Computed values

Formula  Space group  Functional  Remark  Total spin moment [μB per formula unit]
Ti3Ir2CoAl3  P-62m  HISS  -  0.23
monoclinic chromium(II,III) fluoride  #15  DFT-LDA  other calculations of this phase find no net moment  7.0
tetragonal Fe4CrB2Si  #140  DFT (PBEsol)  -  5.90
rhombohedral ScZn3NaS5  #160  r2SCAN meta-GGA  -  0.00
orthorhombic In2AgMnSe2S2  #42  vdW-DF2  another spin order may be lower  4.26
SrPd2AuGa2  Imma  r2SCAN meta-GGA  -  0.00
orthorhombic NiMn5  #38  r2SCAN meta-GGA  -  0.00
tetragonal ScDySb  #129  r2SCAN meta-GGA  4f moments left out; the magnetic order is undecided  0.34